Simulation summary

We ran rVV10 on C6H14N2Te10 (P-1) (-2.4% uniaxial strain along [100]) and found that its density is 4.074 g/cm³, its mean distance to the nearest neighbour is 1.523 Å, its shortest distance from H to its first shell of neighbours is 1.100 Å, its longest distance from H to its first shell of neighbours is 1.713 Å and its mean transverse strain is 0.679 %.